According to r2SCAN, tetragonal Cu3Te2 in P4mm has a dip position in the reflection spectrum of 690 nm and a reflectance at the dip of 12 %.
According to r2SCAN+rVV10, monoclinic Ta2NbSe6 in C2/m has a dip position in the reflection spectrum of 430 nm and a reflectance at the dip of 22 %.
At the r2SCAN level, trigonal Zr3N2 in P-3m1 shows a dip position in the reflection spectrum of 660 nm and a reflectance at the dip of 53 %.
According to r2SCAN+rVV10, rhombohedral CaHfBi2 in R-3m has a dip position in the reflection spectrum of 560 nm and a reflectance at the dip of 33 %.
At the r2SCAN level, cubic CoRuGaAl in F-43m shows a dip position in the reflection spectrum of 420 nm and a reflectance at the dip of 39 %.
According to r2SCAN+rVV10, tetragonal Ba2IrBiN in P4/mmm has a dip position in the reflection spectrum of 520 nm and a reflectance at the dip of 33 %.
At the r2SCAN level, SrAg2InSn in Imm2 shows a dip position in the reflection spectrum of 660 nm and a reflectance at the dip of 46 %.
According to r2SCAN, Ba4Bi3O10 in I4/mmm has a dip position in the reflection spectrum of 680 nm and a reflectance at the dip of 1 %.
According to r2SCAN, SrCu2Sn2 in I4/mmm has a dip position in the reflection spectrum of 680 nm and a reflectance at the dip of 35 %.
According to r2SCAN, orthorhombic Sc5TiPd6 in Immm has a dip position in the reflection spectrum of 450 nm and a reflectance at the dip of 25 %.
According to r2SCAN, tetragonal Mn4Ni2GeSi in P-4m2 has a dip position in the reflection spectrum of 560 nm and a reflectance at the dip of 48 %.
According to r2SCAN, orthorhombic Hf2Zr3Rh3 in Immm has a dip position in the reflection spectrum of 400 nm and a reflectance at the dip of 44 %.
According to r2SCAN, URh2Ge2 in I4/mmm has a dip position in the reflection spectrum of 500 nm and a reflectance at the dip of 42 %.
At the r2SCAN level, CaCuAl2 in Cmcm shows a dip position in the reflection spectrum of 670 nm and a reflectance at the dip of 52 %.
According to r2SCAN, orthorhombic Sc4SnGeC in Cmcm has a dip position in the reflection spectrum of 410 nm and a reflectance at the dip of 40 %.
According to r2SCAN, monoclinic AuGaSi in C2/m has a dip position in the reflection spectrum of 420 nm and a reflectance at the dip of 55 %.
According to r2SCAN, tetragonal Ca4Al2N in I4_1/amd has a dip position in the reflection spectrum of 600 nm and a reflectance at the dip of 41 %.
According to r2SCAN, hexagonal YZnAl in P-6m2 has a dip position in the reflection spectrum of 480 nm and a reflectance at the dip of 34 %.
At the r2SCAN level, hexagonal HfPtZn in P-62m shows a dip position in the reflection spectrum of 720 nm and a reflectance at the dip of 43 %.
According to r2SCAN, tetragonal Cs2In7Bi in P-4m2 has a dip position in the reflection spectrum of 440 nm and a reflectance at the dip of 48 %.
According to r2SCAN, cubic Ti6RhAu in Pm-3 has a dip position in the reflection spectrum of 420 nm and a reflectance at the dip of 43 %.
According to r2SCAN, tetragonal Y5SiSe4 in I4/m has a dip position in the reflection spectrum of 700 nm and a reflectance at the dip of 12 %.
At the r2SCAN level, tetragonal VMo2Rh9 in P4/mmm shows a dip position in the reflection spectrum of 690 nm and a reflectance at the dip of 69 %.
According to r2SCAN, tetragonal TaFeNi2 in P4/mmm has a dip position in the reflection spectrum of 470 nm and a reflectance at the dip of 56 %.